Simulation summary

Ge2 S7 Se1 Sn2 (P3m1, #156) by PET-OMat-S+D3(BJ) (machine-learned potential) → cell volume 259.7 Å³, number of atoms in the cell 12